Simulation summary

* WC-type CRu: MS-PBEl unit cell volume 19.59 Å³, number of formula units Z 1
* CdSiCTe in R3m: PBEsol cell volume (hexagonal axes) 261.0 Å³, number of atoms in the cell 12
* CoF6Sb in P-1, no. 2: r²SCAN+U+rVV10 unit cell volume 451.8 Å³, number of formula units Z 4
* BaPbZr2O6 in P4/mmm: PBEsol unit-cell volume 144.3 Å³, number of formula units Z 1
* Ca2PtP4 in P21/c: r2SCAN unit cell volume (Z = 2) 285.3 Å³
* Ca4SSe7Sn2 in Pm, no. 6: PBEsol conventional cell volume 350.9 Å³, number of formula units Z 1
* Eu3O3Br2 in P4/nmm: PBE cell volume (16 atoms) 357.6 Å³
* 3C-CGe: r²SCAN+rVV10 unit cell volume 94.80 Å³, number of formula units Z 4
* LiN6TaZr3 in C2, no. 5: r2SCAN volume of the unit cell (Z = 2) 272.4 Å³
* BiO2Y2 in I4/mmm, no. 139: r2SCAN volume of the unit cell 201.8 Å³, number of atoms in the cell 10, volume per atom 20.18 Å³
* MoTa7 in Pmmm, no. 47: r2SCAN conventional cell volume (8 atoms) 142.0 Å³
* AlAs2Ga in Cm, no. 8: GFN1-xTB (tight binding) unit cell volume 182.5 Å³, number of atoms in the cell 8
* Hf2S3Ti in P-62c, no. 190: PET-OMAD-S (machine-learned potential) unit cell volume 191.7 Å³, number of atoms in the cell 12
* MnP-type NiSi in Pnma, no. 62: LDA unit cell volume 92.67 Å³, number of atoms in the cell 8
* Zn4HgSeTe4 in Cm: Stillinger-Weber (force field) volume of the conventional unit cell 562.0 Å³, number of formula units Z 2
* AuGe4La2Ni3 in P-4m2, no. 115: r2SCAN cell volume (10 atoms) 179.3 Å³
* AgAuHg2S2 in P-1, no. 2: r2SCAN cell volume V 146.1 Å³, number of atoms in the cell 6, volume per atom 24.34 Å³
* Cd4SSe2Te in Cm, no. 8: LDA unit cell volume 450.2 Å³, number of formula units Z 2, volume per atom 28.14 Å³
* Li3O5Ti2 in C2/m, no. 12: PBEsol unit cell volume 170.4 Å³, number of formula units Z 2, volume per atom 8.520 Å³
* MoS2Te2W in P3m1, no. 156: rVV10 volume of the conventional unit cell (6 atoms) 132.5 Å³
* AsGa3P2 in Cm, no. 8: PBEsol cell volume V 501.6 Å³, number of formula units Z 4, volume per atom 20.90 Å³
* O4SZn in F-43m, no. 216: PET-OMat-S (machine-learned potential) unit-cell volume 484.9 Å³, number of atoms in the cell 24
* Re2Al in I4/mmm: PBEsol volume of the unit cell (Z = 2) 84.60 Å³, volume per atom 14.10 Å³
* CHfSiTi in R3m, no. 160: r2SCAN unit cell volume (hexagonal axes, Z = 3) 171.7 Å³